Calculated properties

Formula  Space group  Method  Remark  Magnetic moment [μB/formula unit]
Ni3RhAg2Cu6  I4mm  r2SCAN  another spin order may be lower  1.90
tetragonal cobalt manganese antimonide CoMnSb  I-4m2  SCAN  not the ground state  0.00
orthorhombic potassium lithium iron oxide KLi2FeO3  Cmcm  r²SCAN+U  -  0.00
rhombohedral manganese tin chloride MnSnCl6  R3  rev-vdW-DF2  another spin order may be lower  5.00
Co2PdNi  P-6m2  rMS-RPBEl  another spin order may be lower  4.76
rhombohedral nickel bismuth telluride Ni3Bi2Te2  R-3c  r2SCAN  -  0.00
tetragonal Gd-In-Al compound GdInAl3  I4mm  r2SCAN  not the ground state  7.31
tetragonal SnMnGeO6  P42nm  r²SCAN+U  -  3.00
Ti2TaCo6Ge3  Immm  r2SCAN  -  7.00
monoclinic Cd16Mg7CaSe16S8  Pm  HSEsol  -  0.00
hexagonal indium tantalum oxide In3Ta2O6  P63/mcm  r²SCAN+rVV10  -  0.00
hexagonal potassium dysprosium fluoride K3DyF6  P-62m  r2SCAN  4f moments left out  0.00